Task: estimate the the RPA on formation and cohesion (on r2SCAN's orbitals) result for Sc3SbTe2 (Immm).
Answer: RPA formation energy -1.20 eV atom⁻¹ and RPA atomization energy per atom 4.37 eV atom⁻¹

Task: estimate the the RPA on formation and cohesion (on r2SCAN's orbitals) result for CsCl-type MgSc.
Answer: RPA formation energy -0.05 eV atom⁻¹ and RPA atomization energy per atom 2.70 eV atom⁻¹